First-principles data

α-Al2O3 in R-3c, C on O's site next to C on O's site | r2SCAN (remark: a level of C_O–C_O may be missing) | (2+/+) defect level above the top of the valence band: 2.76 eV | (+/0) defect level above the top of the valence band: 3.28 eV | (0/−) defect level above the top of the valence band: 4.07 eV | (−/2−) defect level above the top of the valence band: 4.57 eV
Ag5Mg in R32, no. 155 | r2SCAN | C_abs/V of a small sphere in water (400–700 nm): 23 μm²/μm³ | C_abs/V of a small sphere in water (700–1350 nm): 1.3 μm²/μm³
NpCs3Sb2Te6 in C2/m, no. 12 | r2SCAN+rVV10 | energy of cohesion: 3.21 eV per atom | ρ_calc: 5.73 g/cc | DFT+SOC formation energy: -0.865 eV per atom
YCeLa2N4 in P2/m, no. 10 | r2SCAN | enthalpy of formation: -1.7 eV per atom
Bi4ZrScCa2 in P2/m, no. 10 | r2SCAN+rVV10 | per-atom electron population of the occupied Sc(3d) states: 1.7 | mean energy of the filled scandium 3d states measured from the Fermi level: -1.43 eV | per-atom electron population of the occupied Zr(4d) states: 2.8 | mean energy of the filled zirconium 4d states measured from the Fermi level: -1.91 eV | per-atom electron population of the occupied Bi(6s) states: 1.7 | mean energy of the filled bismuth 6s states measured from the Fermi level: -10.38 eV
Sn2Ge2Se3Te in Pm, +3% uniaxial strain along [010] | r2SCAN+rVV10 (remark: without LO-TO splitting) | highest Γ-point phonon frequency: 210 1/cm
carlfriesite (CaTe3O8), Va_Te defect, 8f site at (0.22, 0.09, 0.86), most favorable growth conditions for the defect | r2SCAN with HSE06 band edges (remark: further charges may be stable) | formation energy (charge +3, Fermi level at VBM): 3.87 eV | formation energy (charge +2, Fermi level at VBM): 4.47 eV | formation energy (charge +1, Fermi level at VBM): 5.14 eV | formation energy (charge 0, Fermi level at VBM): 5.68 eV | formation energy (charge -2, Fermi level at VBM): 8.59 eV
RhZn2In in I-4m2 | r2SCAN | Vzz(Rh): -2.68 ×10²¹ V/m² | asymmetry parameter η of the Rh EFG tensor: 0.00 | Vzz(In): -6.42 ×10²¹ V/m² | asymmetry parameter η of the In EFG tensor: 0.00 | magnitude of CQ(In): 120 MHz | highest In NQR frequency: 20.0 MHz
Mg3BN3 in P4/mmm, no. 123 | MN12-SX | calculated minimum direct band gap: 1.557 eV
Ta2Pd in P4/nmm, +1.5% shear strain between [001] and [100] | rVV10 | electronic DOS in a window of about ±0.2 eV centered on the Fermi energy: 0.824 states/eV per atom
Mo2NbTe6 in C2/m, no. 12 | r2SCAN+rVV10 | avg. Bader charge (Nb): 1.27 e | avg. Bader charge (Mo): 0.68 e | avg. Bader charge (Te): -0.44 e
TaCrCa2O6 in C2/m, no. 12, Ti_Cr defect, sublattice concentration 1/4 | PBEsol (remark: not the ground state) | substitutional energy: -2.5 eV